DFT results

- UFeGa (P-62m): PBEsol conventional cell volume (9 atoms) 140.3 Å³
- GaBrI2 (P-1): SevenNet-0+D3(BJ) (machine-learned potential) conventional cell volume (Z = 2) 301.2 Å³